formula; symmetry; case; theory; remark; substitutional energy [eV]
Ca2Cu3NiAs4; P-4m2; Au substituting for Cu (4-fold site), 1 in 12; HSE06 hybrid DFT; -; 0.54
trigonal Mn6CN2; P-31m, #162; sulfur atom occupying a nitrogen lattice site (SN), on 1 of 6 sublattice sites; r2SCAN+rVV10; -; 1.24
tetragonal VTaO4; I-4m2, #119; cadmium atom occupying a vanadium lattice site (Cd_V), on 1 of 5 sublattice sites; HSE06 hybrid DFT; -; 4.82
monoclinic Sr2ZrTiO6; C2/m, #12; rubidium atom occupying a strontium lattice site (RbSr), on 1 of 6 sublattice sites; r2SCAN+D3(BJ); -; 5.17
rhombohedral ordered Ge0.125Si0.875; R-3m, #166; antimony atom occupying a silicon lattice site (SbSi) (next to 6 Si), on 1 of 28 sublattice sites; SCAN; -; 0.13
orthorhombic AlB2PAs2; Imm2, #44; silicon atom occupying an arsenic lattice site (SiAs), on 1 of 18 sublattice sites; r2SCAN meta-GGA; -; 1.12
orthorhombic Sr2AuAg3Al4; C222, #21; silicon atom occupying an aluminum lattice site (SiAl) (site 2 of 3), on 1 of 12 sublattice sites; r2SCAN+SOC; -; 0.32
SrMgPdAg; R3m; Cu substituting for Pd, 1 in 8; HSE06 hybrid DFT; -; 1.39
YNi2Zn3; P6/mmm; Sr substituting for Y, 1 in 6; SevenNet-l3i5 (machine-learned potential); -; 1.00
rhombohedral MgAu4Zn2Al; R-3m, #166; silicon atom occupying an aluminum lattice site (SiAl), on 1 of 4 sublattice sites; HSE06 hybrid DFT; doubtful: it includes the strain energy of another functional's geometry; 1.69
monoclinic ordered InP0.4As0.6; C2, #5; tellurium atom occupying a phosphorus lattice site (TeP), on 1 of 6 sublattice sites; r2SCAN+SOC; -; 0.77
chalcopyrite magnesium germanium diarsenide; -; tantalum atom occupying a germanium lattice site (TaGe), on 1 of 8 sublattice sites; HSE06 hybrid DFT; doubtful: it includes the strain energy of another functional's geometry; 0.80